Calculated properties

crystal	space group	functional	mean plasma frequency [eV]
BaPRh	No. 198	r2SCAN, from the Fermi surface	2.29
LaSTe2	No. 141	r2SCAN+rVV10, from the Fermi surface	6.49
Al3Mn4	No. 12	r2SCAN, from the Fermi surface	3.05
Li2Ca2Cu15	R-3m	r2SCAN, from the Fermi surface	5.31
Ba3KNb2O12Zr2	No. 115	r2SCAN, from the Fermi surface	2.54
BaCu10La	No. 47	r2SCAN, from the Fermi surface	4.23
Ag3Sn	No. 194	r2SCAN+rVV10, from the Fermi surface	6.41
ScCu5	F-43m	r2SCAN, from the Fermi surface	4.09